Ni2Rh7 (space group P-31m) by r2SCAN meta-GGA → net magnetization 0.00 Bohr magnetons per atom
AuInSe₂ (space group I-42m, tetragonal) by r2SCAN meta-GGA → net magnetization 0.00 Bohr magnetons per atom
Tl₂WO₄ (space group P-3m1, trigonal) by r²SCAN+rVV10 → net magnetization 0.00 Bohr magnetons per atom
Fe₇GaAl₄ (space group P-3m1, trigonal) by DFT (PBEsol) → net magnetization 1.05 Bohr magnetons per atom
LuCo2Sn (space group Fm-3m) by r2SCAN meta-GGA → net magnetization 0.00 Bohr magnetons per atom
Li₂Zr₃N₄ (space group R-3m, rhombohedral) by r2SCAN meta-GGA → net magnetization 0.00 Bohr magnetons per atom
Gd₂Cl₃ (space group C2/m, monoclinic) by r²SCAN+rVV10 → net magnetization 0.00 Bohr magnetons per atom
Mn₄AuC₂As(11-20) surface (space group P-6m2, hexagonal), 4.4-Å-thick slab by r²SCAN+rVV10 → net magnetization 1.46 Bohr magnetons per atom
CuVO₃ (space group Im-3, cubic) by r2SCAN meta-GGA → net magnetization 0.00 Bohr magnetons per atom
Na₄Mn₃TaS₈ (space group R-3m, rhombohedral) by r2SCAN meta-GGA → net magnetization 0.29 Bohr magnetons per atom
MgWRh₂ (space group I4/mmm, tetragonal) by r2SCAN meta-GGA → net magnetization 0.00 Bohr magnetons per atom
Cu3Mn3O8 (space group R-3m) by r²SCAN+U → net magnetization 0.57 Bohr magnetons per atom
Na₂MnSnSTe₃ (space group Cm, monoclinic) by r2SCAN meta-GGA → net magnetization 0.62 Bohr magnetons per atom
Cs2TcI4Br2 (space group C2/m) by r²SCAN+rVV10 → net magnetization 0.00 Bohr magnetons per atom
CsBiCuBr₆ (space group P1, triclinic) by r²SCAN+rVV10 → net magnetization 0.11 Bohr magnetons per atom
Ir₂VO₇ (space group C2/c, monoclinic) by r²SCAN+rVV10 → net magnetization 0.11 Bohr magnetons per atom
Pd₂Ni (space group P-3m1, trigonal) by WC → net magnetization 0.52 Bohr magnetons per atom
PuVBr₆ (space group C2/m, monoclinic) by r²SCAN+U+rVV10 → net magnetization 0.88 Bohr magnetons per atom
VCo3Be2 (space group Cmmm) by r2SCAN meta-GGA → net magnetization 0.00 Bohr magnetons per atom
Fe2In2O7 (space group Fd-3m) by r²SCAN+U → net magnetization 0.73 Bohr magnetons per atom
LaCoNiAs2 (space group I-4m2) by DFT (PBEsol) → net magnetization 0.13 Bohr magnetons per atom
Zn3InO4 (space group I-42m) by r2SCAN meta-GGA → net magnetization 0.00 Bohr magnetons per atom
Ni₂CuC₂ (space group P-3m1, trigonal) by r2SCAN meta-GGA (remark: the magnetic order is undecided) → net magnetization 0.29 Bohr magnetons per atom
Na3Pa2ZrSe6 (space group C2/m) by r2SCAN meta-GGA → net magnetization 0.00 Bohr magnetons per atom